{"compound": "Sr₃CdIn₂", "space_group": "P4/mmm, tetragonal", "method": "DFT (PBEsol)", "in-plane ρλ product [10⁻¹⁶ Ω m²]": 14.82, "ρ0λ along c [10⁻¹⁶ Ω m²]": 17.44, "Voigt-Reuss-Hill Poisson ratio ν_VRH": 0.234, "polycrystalline longitudinal elastic wave velocity vl [km/s]": 3.276, "speed of sound (shear waves, polycrystal) [km/s]": 1.929, "θD from elastic constants [K]": 200.6}
{"compound": "ZrGe", "space_group": "P6₃/mmc, hexagonal", "method": "r2SCAN meta-GGA", "in-plane ρλ product [10⁻¹⁶ Ω m²]": 49.12, "ρ0λ along c [10⁻¹⁶ Ω m²]": 34.23}
{"compound": "NiAuSn₄", "space_group": "P4/mmm, tetragonal", "method": "DFT (PBEsol)", "in-plane ρλ product [10⁻¹⁶ Ω m²]": 10.61, "ρ0λ along c [10⁻¹⁶ Ω m²]": 10.61, "Voigt-Reuss-Hill Poisson ratio ν_VRH": 0.428}
{"compound": "Zr₂Nb₂Pd", "space_group": "I4/mmm, tetragonal", "method": "DFT (PBEsol)", "in-plane ρλ product [10⁻¹⁶ Ω m²]": 8.584, "ρ0λ along c [10⁻¹⁶ Ω m²]": 13.81, "Voigt-Reuss-Hill Poisson ratio ν_VRH": 0.360, "polycrystalline longitudinal elastic wave velocity vl [km/s]": 4.990, "speed of sound (shear waves, polycrystal) [km/s]": 2.333, "θD from elastic constants [K]": 295.7}
{"compound": "InGeTe2", "space_group": "R-3m", "system": "+1.5% biaxial strain in the (0001) plane", "method": "r2SCAN meta-GGA", "in-plane ρλ product [10⁻¹⁶ Ω m²]": 17.22, "ρ0λ along c [10⁻¹⁶ Ω m²]": 14.49, "E(ε) − E(0) [meV per atom]": 2.726, "mean in-plane stress (negative in compression) [GPa]": 0.978}
{"compound": "ZrWGe2Si2", "space_group": "P4mm", "method": "DFT (PBEsol)", "in-plane ρλ product [10⁻¹⁶ Ω m²]": 13.01, "ρ0λ along c [10⁻¹⁶ Ω m²]": 27.88, "Voigt-Reuss-Hill Poisson ratio ν_VRH": 0.194, "polycrystalline longitudinal elastic wave velocity vl [km/s]": 6.207, "speed of sound (shear waves, polycrystal) [km/s]": 3.823, "θD from elastic constants [K]": 504.2}
{"compound": "InLa₂", "space_group": "I4/mmm, tetragonal", "method": "DFT (PBEsol)", "in-plane ρλ product [10⁻¹⁶ Ω m²]": 9.895, "ρ0λ along c [10⁻¹⁶ Ω m²]": 14.80}
{"compound": "RuRh₂Ga₃", "space_group": "P4/mmm, tetragonal", "method": "DFT (PBEsol)", "in-plane ρλ product [10⁻¹⁶ Ω m²]": 15.23, "ρ0λ along c [10⁻¹⁶ Ω m²]": 17.08, "Voigt-Reuss-Hill Poisson ratio ν_VRH": 0.310, "polycrystalline longitudinal elastic wave velocity vl [km/s]": 5.681, "speed of sound (shear waves, polycrystal) [km/s]": 2.983, "θD from elastic constants [K]": 418.5}
{"compound": "fcc Ca", "space_group": "Fm-3m", "system": "+3% uniaxial strain along [111], other dimensions held", "method": "r2SCAN meta-GGA", "in-plane ρλ product [10⁻¹⁶ Ω m²]": 12.38, "ρ0λ along c [10⁻¹⁶ Ω m²]": 14.11, "E(ε) − E(0) [meV per atom]": 4.310, "uniaxial tensile stress (negative in compression) [GPa]": 1.119}
{"compound": "HfZrC", "space_group": "P3m1", "method": "r2SCAN+rVV10", "in-plane ρλ product [10⁻¹⁶ Ω m²]": 12.90, "ρ0λ along c [10⁻¹⁶ Ω m²]": 31.30}
{"compound": "PdCu", "space_group": "R3̄m, rhombohedral", "method": "DFT-LDA", "in-plane ρλ product [10⁻¹⁶ Ω m²]": 7.124, "ρ0λ along c [10⁻¹⁶ Ω m²]": 12.49}
{"compound": "ScPdAg", "space_group": "I4mm, tetragonal", "system": "keeping the ScAuAg lattice", "method": "r2SCAN meta-GGA", "in-plane ρλ product [10⁻¹⁶ Ω m²]": 14.14, "ρ0λ along c [10⁻¹⁶ Ω m²]": 10.88}